crystal; symmetry; system; functional; enthalpy of solution of Pd [eV]; solution energy of Pd at the solubility limit [eV]; lattice volume change per dissolved palladium atom [Å³]
FeIr2; #71; Pd as a dilute alloying solute; r2SCAN meta-GGA; 0.06; 0.16; 2.8